According to r2SCAN+rVV10 with HSE06 band edges, monolayer Bi2Se3 stacked on monolayer HfSSe has an electron barrier from the lower sheet into the upper of -0.629 eV.
According to r2SCAN+rVV10 with HSE06 band edges, monolayer PdS2 stacked on monolayer WS2 has an electron barrier from the lower sheet into the upper of -0.190 eV.